Calculated properties

r2SCAN run on MnPa2SeS4 in C2/m finished: unit cell volume = 338.2 Å³, number of atoms in the cell = 16, volume per atom = 21.14 Å³
rigid-ion Morse (force field) run on ZrTiGe2O8 in I-4 finished: unit cell volume = 257.3 Å³, number of atoms in the cell = 24
PET-OMat-S (machine-learned potential) run on monoclinic CoMnNi2Pd2 in P2/m finished: unit cell volume = 76.96 Å³, number of atoms in the cell = 6, volume per atom = 12.83 Å³
PBE run on tetragonal C5TaTi4 in I4/mmm finished: unit cell volume = 208.5 Å³, number of atoms in the cell = 20